First-principles data

At the rMS-RPBEl level, Co4PtNi4 in I4/mmm, no. 139 (remark: doubtful: it includes the strain energy of another functional's geometry) shows an E_form of -0.06 eV/atom.